{"formula": "α-cuprous aluminum tetrachloride", "case": "aluminum vacancy (VAl), at the defect's most favorable μ limit", "xc": "r²SCAN with HSE06 band edges", "E_form at the VBM (q = -3) [eV]": 9.29}
{"formula": "Y4InZn", "sg": "P4/mmm", "case": "on the lattice of Y4AuZn", "xc": "HSE06", "calculated band gap Eg [eV]": 0.00}
{"formula": "K4ScNp3O12", "sg": "C2/m", "xc": "r²SCAN+U", "calculated band gap Eg [eV]": 1.59}
{"formula": "melt-quenched amorphous Ta18.5Y9.9Hf3.5O68.1", "xc": "r²SCAN+rVV10", "remark": "a learned potential made the glass", "mass density ρm [g/cm³]": 7.423, "Young modulus [GPa]": 112.236, "mean coordination of the cations": 6.196, "average bond length d_avg [Å]": 2.107, "energy of formation [eV/atom]": -3.373}